Calculated properties

According to r2SCANh, tetragonal Mn2B (I4/mcm) has a cell volume V (Z = 4) of 114.1 Å³ and a volume per atom of 9.510 Å³.

At the r2SCAN+rVV10 level, ThGaTe3 (R-3) shows a cell volume V (hexagonal axes, Z = 6) of 1073 Å³.

At the PET-MAD-S 1.6 (machine-learned potential) level, CuAgTi2 (P4mm) shows a cell volume V (4 atoms) of 62.37 Å³.

According to GGA-PBEsol, AlZnCuCa (R3m) has a cell volume V (hexagonal axes, Z = 3) of 234.9 Å³ and a volume per atom of 19.58 Å³.